HSE predicts that glaserite-type V2ScK3O8 has a computed minimum direct energy gap of 4.80 eV.
GGA-PBEsol gives Hf2NbCN2 (P3m1) (on the lattice of Hf2ZrCN2) a ρλ figure of merit for c-axis transport of 13.46 10⁻¹⁶ Ω m².